| Compound | Space group | System | Method | Remark | Result |
|---|---|---|---|---|---|
| TaVSi4 | P4/nmm | 2 + 2 superlattice | rMS-RPBEl | - | electronic DOS in a window of about ±0.4 eV centered on the Fermi energy 0.360 states/eV per atom |
| B2 TiRu | Pm-3m | lanthanum substitutional on titanium, 12.5% La | GGA-PBEsol | - | electronic DOS in a window of about ±0.4 eV centered on the Fermi energy 0.439 states/eV per atom |
| Ta4GaGe | I422 | - | GGA-PBEsol | - | electronic DOS in a window of about ±0.4 eV centered on the Fermi energy 0.577 states/eV per atom; highest Gamma-point phonon wavenumber of the calculated cell 307.5 cm-1 |
| NbRh3Co3Al | Amm2 | - | HSE06 | - | electronic DOS in a window of about ±0.4 eV centered on the Fermi energy 0.477 states/eV per atom |
| Y5Hf3N8 | R-3m | neutral hafnium self-interstitial, 32-atom cell | TM | - | electronic DOS in a window of about ±0.4 eV centered on the Fermi energy 0.230 states/eV per atom |
| Ca8PdAu5 | I-4 | neutral Ca interstitial, 28-atom cell | vdW-DF-C09 | - | electronic DOS in a window of about ±0.4 eV centered on the Fermi energy 0.570 states/eV per atom |
| SrAu2ZnGa | I-4m2 | neutral strontium self-interstitial, 25-atom cell | r²SCAN | - | electronic DOS in a window of about ±0.4 eV centered on the Fermi energy 0.371 states/eV per atom |
| V4CrSi3 | I4/mcm | - | GGA-PBEsol | - | electronic DOS in a window of about ±0.4 eV centered on the Fermi energy 0.781 states/eV per atom |
| Mo9PtNiCu | P4mm | tungsten substitutional on molybdenum (next to 8 Mo and 4 Ni), 1 in 36 | SCAN+rVV10 | - | electronic DOS in a window of about ±0.4 eV centered on the Fermi energy 0.715 states/eV per atom |
| Y2IrNi | Fm-3m | - | HISS | - | electronic DOS in a window of about ±0.4 eV centered on the Fermi energy 0.399 states/eV per atom |
| Mg4IrRh3 | R-3m | - | LDA | - | electronic DOS in a window of about ±0.4 eV centered on the Fermi energy 0.819 states/eV per atom |
| TiCr2 | Fd-3m | antimony substitutional on titanium, 12.5% Sb | r2SCAN+SOC | - | electronic DOS in a window of about ±0.4 eV centered on the Fermi energy 0.601 states/eV per atom |
| TaFeNi2 | P4/mmm | - | GGA-PBEsol | - | electronic DOS in a window of about ±0.4 eV centered on the Fermi energy 0.776 states/eV per atom; spin polarization P close to the Fermi level -49.96 %; highest spin magnetic moment among all atomic sites 0.848 Bohr magnetons; magnetocrystalline anisotropy energy (positive for an easy axis) 0.006 meV per atom; magnetocrystalline anisotropy energy per unit volume (positive values favor an easy axis) 0.085 MJ/m³; μ_orb of the most magnetic element 0.039 Bohr magnetons |
| Ag2Cu3Al2 | P3m1 | palladium substitutional on silver (next to 9 Ag and 3 Al), 6.25% Pd | GGA-PBEsol | doubtful: differences from other cells or methods may come from unequal k-meshes, smearings or other settings | electronic DOS in a window of about ±0.4 eV centered on the Fermi energy 0.263 states/eV per atom |
| La2Os4GaCu3C2 | I4mm | - | HSEsol+SOC | - | electronic DOS in a window of about ±0.4 eV centered on the Fermi energy 0.382 states/eV per atom |
| Nb4InGaC2 | P-6m2 | - | HSE12s | - | electronic DOS in a window of about ±0.4 eV centered on the Fermi energy 0.347 states/eV per atom |
| Sc6AlN7 | I4/mmm | at 4.5 GPa | GGA-PBEsol | - | electronic DOS in a window of about ±0.4 eV centered on the Fermi energy 0.035 states/eV per atom |
| Ti5NbCN5 | P3m1 | - | LDA | - | electronic DOS in a window of about ±0.4 eV centered on the Fermi energy 0.400 states/eV per atom |
| Y3PtIn5 | P31m | Ge substituting for In (9-fold site), 1 in 15 | GGA-PBEsol | - | electronic DOS in a window of about ±0.4 eV centered on the Fermi energy 0.341 states/eV per atom |
| MgCuSn2Sb4 | I-4 | - | r²SCAN | - | electronic DOS in a window of about ±0.4 eV centered on the Fermi energy 0.335 states/eV per atom |
| Ir4Pt | I4/m | - | HSE06 | - | electronic DOS in a window of about ±0.4 eV centered on the Fermi energy 0.796 states/eV per atom |
| Zr6CoGa2 | P-62m | - | r²SCAN | - | electronic DOS in a window of about ±0.4 eV centered on the Fermi energy 1.025 states/eV per atom |
| Ge8SiC7 | P3m1 | -0.8% biaxial strain in the (0001) plane | GFN1-xTB (tight binding) | doubtful: it relaxed to a cell whose proportions differ from the given one's by over 8% | electronic DOS in a window of about ±0.4 eV centered on the Fermi energy 0.247 states/eV per atom; elastic strain energy 1.510 meV per atom; mean biaxial stress (tension positive) -2.062 GPa |
| ZrCoZn4 | Pmma | copper substitutional on cobalt, 25% Cu | GGA-PBEsol | - | electronic DOS in a window of about ±0.4 eV centered on the Fermi energy 0.485 states/eV per atom |
| Ca4Ag2ZnGa | R-3m | - | GGA-PBEsol | - | electronic DOS in a window of about ±0.4 eV centered on the Fermi energy 0.638 states/eV per atom |
| SnGe4 | I41/a | - | HISS | - | electronic DOS in a window of about ±0.4 eV centered on the Fermi energy 0.003 states/eV per atom |
| Ta3Nb4C3N4 | P3m1 | - | MS-B86bl | - | electronic DOS in a window of about ±0.4 eV centered on the Fermi energy 0.448 states/eV per atom |
| BaSrRu4Ge2AsP | Amm2 | - | r²SCAN | - | electronic DOS in a window of about ±0.4 eV centered on the Fermi energy 0.455 states/eV per atom; highest Gamma-point phonon wavenumber of the calculated cell 388.8 cm-1; mixing energy relative to Sr2Ru4Ge2AsP and Ba2Ru4Ge2AsP in the Amm2 structure 13.33 meV per atom |
| Cu6ZnO8 | Fm-3m | manganese substitutional on zinc, 1 in 4 | N12 | - | electronic DOS in a window of about ±0.4 eV centered on the Fermi energy 0.453 states/eV per atom; spin polarization P close to the Fermi level 2.07 %; highest spin magnetic moment among all atomic sites 3.396 Bohr magnetons |
| Mn3NbHg8 | P3m1 | at 10 GPa | GGA-PBEsol | - | electronic DOS in a window of about ±0.4 eV centered on the Fermi energy 0.556 states/eV per atom; spin polarization P close to the Fermi level -24.17 %; highest spin magnetic moment among all atomic sites 3.870 Bohr magnetons |
| Ti2VSe6 | C2/m | - | vdW-DF2 | - | electronic DOS in a window of about ±0.4 eV centered on the Fermi energy 0.502 states/eV per atom; spin polarization P close to the Fermi level 52.94 %; highest spin magnetic moment among all atomic sites 1.232 Bohr magnetons |
| KRuO3 | R-3 | neutral K vacancy, 70-atom cell | HSE06 | doubtful: the cells may differ in a second way, such as a distortion that only some of them made, so their differences needn't come from the stated change | electronic DOS in a window of about ±0.4 eV centered on the Fermi energy 0.180 states/eV per atom |